Calculated properties

| Formula | Space group | Case | Theory | Remark | Result |
|---|---|---|---|---|---|
| y-Y2Si2O7 | - | hole carriers | r²SCAN + SOC | The holes are so heavy that they may hop rather than move in bands, which the calculation assumes | thermopower at 900 K for a doping level of 1e+18 cm⁻³ 823 μV/K; thermopower at 900 K for a doping level of 1e+19 cm⁻³ 624 μV/K; thermopower at 900 K for a doping level of 1e+20 cm⁻³ 426 μV/K; thermopower at 900 K for a doping level of 1e+21 cm⁻³ 228 μV/K |
| Hf8CN | Fm-3m | - | DFT-LDA | - | near-Fermi-level density of states (DOS, window half-width ≈ 0.2 eV) 1.068 states/eV per atom |
| Rh2P on Ge(001) | - | - | r²SCAN with HSE06 band edges | this method failed its lab check | Ec − EF at the interface 0.53 eV; EF − Ev at the interface 0.12 eV |
| cubic ZnTe | #216 | N-vacancy pair (N_Te–V_Zn) | HSE | N_Te–v_Zn(+2) can rearrange into a lower defect; the host may rearrange around N_Te–v_Zn(+2); N_Te–v_Zn can rearrange into a lower defect | magnetic moment (q = +2) 1 μB |
| Cr3H9S2O15 | P1 | - | HSE | - | calculated Eg^dir 4.85 eV |
| rhombohedral CaTiAs2 | #166 | - | Meep, on r²SCAN | - | image contrast of the mask's dense lines 95.9 %; mask-induced best-focus difference between two pitches 7.0 nm |
| tetragonal TiNbCu4Al2 | #123 | superlattice with a 1 + 1 repeat | r²SCAN | - | enthalpy of formation -0.19 eV/atom |
| orthorhombic Ga4CO4 | #36 | - | r²SCAN | - | hole effective mass along b 5.3 mₑ; hole effective mass along [001] 5.6 mₑ; effective mass of holes in the a direction 5.7 mₑ |